DFT results

At the HISS level, Co3Al2B2 in Cmmm shows a cell volume of 130.1 Å³ and a number of atoms in the cell of 14.
According to r2SCAN meta-GGA, Sn2CdPbS4 in P2/m, no. 10 has a unit cell volume of 192.2 Å³ and a number of formula units Z of 1.
At the SevenNet-0 (machine-learned potential) level, W3CrC2N2 in Fmm2, no. 42 shows a cell volume V of 323.0 Å³ and a number of atoms in the cell of 32.
At the r2SCAN meta-GGA level, PdNa2Se2 in Cmc2_1, no. 36 shows a volume of the conventional unit cell (20 atoms) of 449.8 Å³.
At the r2SCAN meta-GGA level, HfBaH6 in R-3m, no. 166 shows a conventional cell volume (hexagonal axes) of 219.7 Å³, a number of formula units Z of 3 and a volume per atom of 9.152 Å³.
According to r2SCAN meta-GGA, CsRb3Ge2Cl6Br2 in Amm2 has a unit cell volume of 936.5 Å³, a number of formula units Z of 2 and a volume per atom of 33.45 Å³.
At the r2SCAN meta-GGA level, Co2Mg3La4 in P2/m, no. 10 shows a cell volume of 246.7 Å³, a number of formula units Z of 1 and a volume per atom of 27.41 Å³.
According to MACE-MPA-0+D3(BJ) (machine-learned potential), rock-salt SrS in Fm-3m, no. 225 has a volume of the unit cell (Z = 4) of 214.7 Å³.
At the r2SCAN meta-GGA level, Cs2HfGe3O9 in P63/m shows a unit-cell volume of 500.7 Å³ and a number of formula units Z of 2.
According to optB88-vdW, L12 Pt3Ni in Pm-3m has a unit-cell volume of 58.63 Å³ and a number of atoms in the cell of 4.
According to GFN1-xTB (tight binding), AlGa2As3 in I-4m2, no. 119 has a cell volume of 278.6 Å³, a number of formula units Z of 2 and a volume per atom of 23.22 Å³.
According to DFT-LDA, Na2Li2SnO4 in C2/m has a volume of the conventional unit cell of 208.0 Å³ and a number of formula units Z of 2.
At the PET-OMAD-S (machine-learned potential) level, NbTa2 in I4/mmm, no. 139 shows a volume of the unit cell of 105.7 Å³ and a number of formula units Z of 2.
According to r2SCAN+D4, Nb3Te2Br4 in C2/m, no. 12 has a cell volume of 953.6 Å³, a number of formula units Z of 4 and a volume per atom of 26.49 Å³.
At the WC level, InAl5N6 in P2/m, no. 10 shows a unit cell volume of 109.1 Å³, a number of formula units Z of 1 and a volume per atom of 9.089 Å³.
At the r2SCAN meta-GGA level, cubic antiperovskite SnBa3O shows a unit cell volume (Z = 1) of 163.6 Å³.